{"formula": "MnPd2O6", "sg": "Pnnm", "xc": "r2SCAN", "electrons per atom (filled shells, Mn 3d)": 4.8, "band centre from the valence band top (filled shells, Mn 3d) [eV]": -3.68, "electrons per atom (filled shells, Pd 4d)": 7.8, "band centre from the valence band top (filled shells, Pd 4d) [eV]": -4.24, "electrons per atom (filled shells, O 2p)": 4.8, "band centre from the valence band top (filled shells, O 2p) [eV]": -3.66}
{"formula": "CeAu4Zn2", "sg": "I4/mmm, tetragonal", "xc": "r2SCAN", "electrons per atom (filled shells, Ce 5d)": 2.5, "band centre from the Fermi level (filled shells, Ce 5d) [eV]": -3.26, "electrons per atom (filled shells, Ce 4f)": 1.2, "band centre from the Fermi level (filled shells, Ce 4f) [eV]": -0.49, "electrons per atom (filled shells, Au 5d)": 9.7, "band centre from the Fermi level (filled shells, Au 5d) [eV]": -4.91}
{"formula": "CrMnB3", "sg": "Cmcm, orthorhombic", "xc": "r2SCAN", "electrons per atom (filled shells, Cr 3d)": 5.0, "band centre from the Fermi level (filled shells, Cr 3d) [eV]": -2.92, "electrons per atom (filled shells, Mn 3d)": 5.7, "band centre from the Fermi level (filled shells, Mn 3d) [eV]": -2.75, "electrons per atom (filled shells, B 2p)": 2.6, "band centre from the Fermi level (filled shells, B 2p) [eV]": -5.76}
{"formula": "La4As2O3S6", "sg": "Iba2, orthorhombic", "xc": "r2SCAN", "electrons per atom (filled shells, La 5d)": 1.3, "band centre from the valence band top (filled shells, La 5d) [eV]": -2.96, "electrons per atom (filled shells, La 4f)": 0.2, "band centre from the valence band top (filled shells, La 4f) [eV]": -2.12, "electrons per atom (filled shells, As 4s)": 1.8, "band centre from the valence band top (filled shells, As 4s) [eV]": -10.13}
{"formula": "Sc2Mg2PtCuZn2", "sg": "P-4m2, tetragonal", "xc": "r2SCAN", "electrons per atom (filled shells, Zn 3d)": 10, "band centre from the Fermi level (filled shells, Zn 3d) [eV]": -7.46}
{"formula": "Pt2Cu3Ga", "sg": "Pmm2, orthorhombic", "xc": "r2SCAN", "electrons per atom (filled shells, Ga 4p)": 2.4, "band centre from the Fermi level (filled shells, Ga 4p) [eV]": -4.77}
{"formula": "Tl2AgCuI4", "sg": "I-42m", "xc": "r2SCAN+rVV10", "electrons per atom (filled shells, Tl 6s)": 1.9, "band centre from the valence band top (filled shells, Tl 6s) [eV]": -4.86, "electrons per atom (filled shells, Tl 6p)": 1.0, "electrons per atom (filled shells, Ag 4d)": 9.9, "band centre from the valence band top (filled shells, Ag 4d) [eV]": -3.35, "electrons per atom (filled shells, Cu 3d)": 9.9}
{"formula": "YbCuGe", "sg": "P63/mmc", "xc": "r2SCAN", "electrons per atom (filled shells, Yb 5d)": 2.0, "band centre from the Fermi level (filled shells, Yb 5d) [eV]": -3.40, "electrons per atom (filled shells, Yb 4f)": 13.6, "band centre from the Fermi level (filled shells, Yb 4f) [eV]": -0.73, "electrons per atom (filled shells, Cu 3d)": 9.7, "band centre from the Fermi level (filled shells, Cu 3d) [eV]": -3.14}